r2SCAN+D3(BJ)-ATM+SOC gives Rb2ScInIBr5 [P1, No. 1] an atomic volume of 37.1 Å³/atom.
band alignment in G0W0 (on r2SCAN's bands) gives the (0001) facet of CaPb2MgTe2O12 [P-3, No. 147] an E_vac − E_VBM at the G0W0 level of 10.47 eV and an electron affinity χ of the lowest-energy surface from G_0W_0 of 6.88 eV.
PBEsol+DMFT at 600 K with a fixed double counting, paramagnetic predicts that VCoPd [I4mm, No. 107] has a charge gap of the paramagnetic DMFT solution of 0.0 eV, a DMFT mass enhancement 1/Z of 1.58, a Sommerfeld coefficient γ per formula unit from DMFT of 10.8 mJ/(mol K²), a largest single-axis instantaneous local moment from dynamical mean-field theory of 1.91 Bohr magnetons and a max. long-lived local moment mz (DMFT, PM phase) of 0.51 Bohr magnetons.
DFT (r2SCAN) predicts that La5InSn3 [P6_3/mcm, No. 193] has an ωp of 2.19 eV, a r.m.s. Fermi speed of 2.68 ×10⁵ m/s, a product of electrical resistivity ρ and carrier mean free path λ of 31.4 ×10⁻¹⁶ Ω m², a minimum plasma frequency of 1.54 eV, an ωp,max of 3.11 eV and a ρ0λ along the best axis of 16.8 ×10⁻¹⁶ Ω m².
DFT (r2SCAN) gives BaLa2Ag2Sn2 [R-3m] an Ag 4d electron count per atom (filled states) of 9.7, a band center ε_4d − EF of occupied Ag states of -5.46 eV, a Sn 5s electron count per atom (filled states) of 1.5, a band center ε_5s − EF of occupied Sn states of -7.55 eV, a Sn 5p electron count per atom (filled states) of 3.4 and a band center ε_5p − EF of occupied Sn states of -2.10 eV.
DFT (r2SCAN) gives La3CoWO6S3 [P63/m] a hole effective mass along [001] of 4.7 m_e.
DFT (r2SCAN) gives BaAu3Si [Pm-3m, No. 221] a mean density of states in a window of roughly ±0.2 eV centred on EF of 0.297 states/eV per atom, a polarization-averaged intraband plasma energy of 6.160 eV, a directionally averaged resistivity–mean free path product of 14.39 10⁻¹⁶ Ω m² and a ΔE relative to I4mm of 55.99 meV per atom.
DFT (r2SCAN) predicts that a random alloy of La3Nb0.5Sb0.5O7 [Cmcm] (remark: The cell didn't keep the structure that is given, since the atoms of one kind of site moved 0.12 Å together, so its values are those of a distorted form) has an E_mix of -0.5 meV per atom, a regular solution parameter Ω of -0.024 eV per shared site, a volumetric mass density of 6.38 g/cm³ and an excess volume over the linear Vegard interpolation between end members of 0.3 %.
DFT (r2SCAN) gives RbBaP [Pbcn, No. 60] an ion-clamped dielectric constant (r²SCAN) of 6.21.
DFT (r2SCAN) predicts that LaRhCuGaSn [P4/nmm] has a N(EF) with SOC of 0.51 per eV per atom.
PBEsol with spin–orbit coupling gives Nb2SnC MAX phase a plasma frequency along the a axis of 6.0 eV and a plasma energy along the c axis of 4.1 eV.
DFT (r2SCAN) predicts that Ca2PdSi2 [P4/mbm, No. 127] has an optical dielectric constant (real part, 633 nm) of 4.3 and an imaginary part of the relative permittivity at 633 nm of 16.